DFT results

C17H11ClO2 (#4); r2SCAN+rVV10; electron m* (∥ b): 2.4 m_0; a-axis electron effective mass: 9.3 m_0
Al_Si at the MoSi2(001)/Si(110) interface, at a coverage of 1.59 × 10¹⁴ atoms cm⁻²; HSE06 (remark: the contact is strongly strained; an idealized interface; the same calculation in r2SCAN failed its lab check); site energy w.r.t. the main interface site (substitutional, bulk-like Si): 1.67 eV; relative energy (Si site in the 2nd Si atomic layer vs. main interface site): 1.02 eV; ΔE vs. main interface site (Si site, MoSi2 atomic layer 1): 0.00 eV; relative energy (Si site in bulk-like MoSi2 vs. main interface site): 0.63 eV
molybdenite (molybdenum disulfide) (#194), nearest-neighbor P_S–Ti_Mo pair; r²SCAN (remark: at or just beyond a band edge in HSE06); (0/−) charge transition level above the VBM: -0.14 eV
C14H16N2O (#2); r2SCAN+rVV10; m_e*: 11.00 m_0